IrPtCo6Si4 (space group Pm)
functional: PBEsol+DMFT
Sommerfeld coefficient γ: 49.91 mJ/(mol K²)

CoTi₂S₄ (space group C2/m, monoclinic)
functional: PBEsol+DMFT
Sommerfeld coefficient γ: 25.781 mJ/(mol K²)

Sr₂MgPt₃Al₄ (space group P-4m2, tetragonal)
functional: r2SCAN meta-GGA
energy above the convex hull: 88 meV per atom
atomization energy per atom: 4.50 eV per atom
total DOS at the Fermi energy: 0.57 per eV per atom
band value of the electronic specific heat coefficient: 13.5 mJ/(mol K²)
density: 7.23 g/cc
formation energy with SOC: -0.818 eV per atom

Sc₂Ni₆Si, (0001)-oriented slab, about 11 Å thick (on the ordered crystal's own axes), with Pt for the outermost Ni
functional: PBEsol+DMFT
Sommerfeld coefficient γ: 12.951 mJ/(mol K²)

infinite-layer SrCuO2 (space group P4/mmm), -3.6% biaxial strain in the (100) plane
functional: PBEsol+DMFT
Sommerfeld coefficient γ: 2.956 mJ/(mol K²)

alpha-diniobium carbide (space group Pnma, orthorhombic)
functional: r2SCAN meta-GGA
electron–phonon mass-enhancement parameter λ: 0.17
relative contribution of the three lowest phonon branches to λ: 20 %
superconducting critical temperature Tc: 0.00 K
anisotropic superconducting transition temperature: 0.00 K
renormalized Sommerfeld coefficient γ0(1 + λep): 1.6 mJ/(K² mol of formula units)
Fermi-level density of states g(EF) summed over spin: 0.20 per eV per atom
lab value: NbC0.5 (alloy, orthorhombic): Sommerfeld coefficient = 0.839 mJ/(mol K²)

La2Mg4RhAg (space group Amm2)
functional: r2SCAN meta-GGA
energy above the convex hull: 0.0 meV per atom
atomization energy per atom: 3.24 eV per atom
total DOS at the Fermi energy: 0.52 per eV per atom
band value of the electronic specific heat coefficient: 9.76 mJ/(mol K²)
density: 5.01 g/cc

vanadium diselenide (VSe2) (space group R3m, rhombohedral), at 0.5 GPa
functional: PBEsol+DMFT
Sommerfeld coefficient γ: 14.280 mJ/(mol K²)

Sc₁₄MgHf (space group P4/mmm, tetragonal)
functional: r2SCAN meta-GGA
energy above the convex hull: 82 meV per atom
atomization energy per atom: 3.95 eV per atom
total DOS at the Fermi energy: 1.11 per eV per atom
band value of the electronic specific heat coefficient: 41.8 mJ/(mol K²)
density: 3.47 g/cc
formation energy with SOC: 0.075 eV per atom

Y₂RhAl (space group P2₁/m, monoclinic)
functional: r2SCAN meta-GGA
energy above the convex hull: 70 meV per atom
atomization energy per atom: 4.99 eV per atom
total DOS at the Fermi energy: 0.80 per eV per atom
band value of the electronic specific heat coefficient: 7.52 mJ/(mol K²)
density: 5.46 g/cc

Ti₃Fe₂Al (101) (space group P4/mmm, tetragonal), 5.6 Å film
functional: PBEsol+DMFT
Sommerfeld coefficient γ: 21.318 mJ/(mol K²)

germanium diphosphide (GeP2) (space group Pa-3, cubic)
functional: r2SCAN meta-GGA
energy above the convex hull: 94 meV per atom
atomization energy per atom: 3.47 eV per atom
total DOS at the Fermi energy: 0.22 per eV per atom
band value of the electronic specific heat coefficient: 1.53 mJ/(mol K²)
density: 4.21 g/cc

NdCo₁₂B₆ (space group R-3m, rhombohedral)
functional: r2SCAN meta-GGA
energy above the convex hull: 0.0 meV per atom
total DOS at the Fermi energy: 0.55 per eV per atom
band value of the electronic specific heat coefficient: 24.7 mJ/(mol K²)
density: 8.10 g/cc
M_tot (excl. 4f): 9.6 μB per formula unit

Ca₃MnNb₃N₈ (space group R-3m, rhombohedral)
functional: r2SCAN meta-GGA
energy above the convex hull: 62 meV per atom
atomization energy per atom: 5.64 eV per atom
total DOS at the Fermi energy: 0.17 per eV per atom
band value of the electronic specific heat coefficient: 5.9 mJ/(mol K²)
density: 5.06 g/cc

La2YSbO7 (space group Imma)
functional: r2SCAN meta-GGA
CV at 50 K: 40 J/(mol K)
CV at 100 K: 100 J/(mol K)
CV at 200 K: 180 J/(mol K)
CV at 298 K: 220 J/(mol K)
CV at 600 K: 258 J/(mol K)
CV at 1000 K: 268 J/(mol K)

Ti₆InPb (space group Pm-3, cubic)
functional: r2SCAN meta-GGA
softest optical mode frequency at q = 0 (negative if unstable): 84.19 cm⁻¹
mean coefficient of linear thermal expansion at room temperature: 9.849 ppm/K
mode-averaged Grüneisen parameter at room temperature: 1.536
heat capacity Cp at room temperature: 198.08 J/(mol K)
absolute entropy at 298.15 K: 265.36 J/(mol K)

Hf₄Ru₅Si (space group R-3m, rhombohedral)
functional: a learned potential, quasi-harmonic to first order, at constant pressure, without any electrons' part, on a structure that the potential relaxed and DFT didn't
heat capacity at constant pressure at 300 K by a learned potential: 237 J/(mol K)

Laves phase KBi₂
functional: r2SCAN+rVV10
energy above the convex hull: 0.0 meV per atom
atomization energy per atom: 2.36 eV per atom
total DOS at the Fermi energy: 0.38 per eV per atom
band value of the electronic specific heat coefficient: 2.70 mJ/(mol K²)
density: 7.17 g/cc

La₂Pd₃CuAl₄ (space group P-4m2, tetragonal)
functional: r2SCAN meta-GGA
energy above the convex hull: 26 meV per atom
atomization energy per atom: 4.61 eV per atom
total DOS at the Fermi energy: 0.70 per eV per atom
band value of the electronic specific heat coefficient: 16.5 mJ/(mol K²)
density: 6.54 g/cc

SrInAlTe4 (space group P4/nbm)
functional: r2SCAN+rVV10
CV at 50 K: 86.8 J/(mol K)
CV at 100 K: 132.3 J/(mol K)
CV at 200 K: 160.3 J/(mol K)
CV at 298 K: 167.3 J/(mol K)
CV at 600 K: 172.9 J/(mol K)
CV at 1000 K: 173.6 J/(mol K)

CuTiO3 (space group C2/m)
functional: a learned potential, harmonic, on a structure that the potential relaxed and DFT didn't
MLIP ratio of the top to the bottom of the first phonon gap (1 if gapless): 1
MLIP zero-point energy E_ZPE: 69.8 meV per atom
vibrational entropy at 298 K by a learned potential: 89.0 J/(mol K)

NiCu2Au (space group Pmmm)
functional: r2SCAN meta-GGA
energy above the convex hull: 66 meV per atom
atomization energy per atom: 3.93 eV per atom
total DOS at the Fermi energy: 0.38 per eV per atom
band value of the electronic specific heat coefficient: 3.60 mJ/(mol K²)
density: 12.5 g/cc
formation energy with SOC: 0.021 eV per atom

La₄Sb₂AsS (space group P2/m, monoclinic)
functional: r2SCAN+rVV10
energy above the convex hull: 27 meV per atom
atomization energy per atom: 5.40 eV per atom
total DOS at the Fermi energy: 0.29 per eV per atom
band value of the electronic specific heat coefficient: 5.52 mJ/(mol K²)
density: 6.07 g/cc
formation energy with SOC: -1.824 eV per atom

WAsO₄ (space group C2/m, monoclinic)
functional: PET-MAD, harmonic, on a structure that the potential relaxed and DFT didn't
MLIP ratio of the top to the bottom of the first phonon gap (1 if gapless): 1.17
MLIP zero-point energy E_ZPE: 66.0 meV per atom
vibrational entropy at 298 K by a learned potential: 132.0 J/(mol K)

Ba₃Nb₁₆O₂₃ (space group Cmmm, orthorhombic)
functional: r2SCAN meta-GGA
vibrational entropy at 50 K: 46 J/(mol K)
vibrational entropy at 100 K: 193 J/(mol K)
vibrational entropy at 200 K: 550 J/(mol K)
vibrational entropy at 298 K: 853 J/(mol K)
vibrational entropy at 600 K: 1499 J/(mol K)
vibrational entropy at 1000 K: 2016 J/(mol K)

Na₅(CN₂)₃ (space group Im-3m, cubic)
functional: r2SCAN meta-GGA
energy above the convex hull: 70 meV per atom
atomization energy per atom: 4.52 eV per atom
total DOS at the Fermi energy: 0.36 per eV per atom
band value of the electronic specific heat coefficient: 11.9 mJ/(mol K²)
density: 2.12 g/cc

CoAu₂Zn₈ (space group Immm, orthorhombic)
functional: r2SCAN meta-GGA
energy above the convex hull: 33 meV per atom
atomization energy per atom: 2.24 eV per atom
total DOS at the Fermi energy: 0.25 per eV per atom
band value of the electronic specific heat coefficient: 6.5 mJ/(mol K²)
density: 10.08 g/cc
formation energy with SOC: -0.128 eV per atom

TiCoAgCu (space group F-43m)
functional: PBEsol+DMFT
Sommerfeld coefficient γ: 14.792 mJ/(mol K²)

ZrPdIn₅ (space group P4/mmm, tetragonal)
functional: r2SCAN meta-GGA
energy above the convex hull: 57 meV per atom
atomization energy per atom: 3.46 eV per atom
total DOS at the Fermi energy: 0.37 per eV per atom
band value of the electronic specific heat coefficient: 6.16 mJ/(mol K²)
density: 8.25 g/cc

Pt₈Ni (100) (space group I4/mmm, tetragonal), 4.1 Å film
functional: PBEsol+DMFT
Sommerfeld coefficient γ: 61.173 mJ/(mol K²)

Pb2UO2(PO4)2 (space group P-1)
functional: r2SCAN meta-GGA
vibrational entropy at 50 K: 50 J/(mol K)
vibrational entropy at 100 K: 125 J/(mol K)
vibrational entropy at 200 K: 249 J/(mol K)
vibrational entropy at 298 K: 346 J/(mol K)
vibrational entropy at 600 K: 556 J/(mol K)
vibrational entropy at 1000 K: 734 J/(mol K)

YSc₂Zr (space group Amm2, orthorhombic)
functional: r2SCAN meta-GGA
energy above the convex hull: 92 meV per atom
atomization energy per atom: 4.38 eV per atom
total DOS at the Fermi energy: 1.36 per eV per atom
band value of the electronic specific heat coefficient: 12.80 mJ/(mol K²)
density: 4.31 g/cc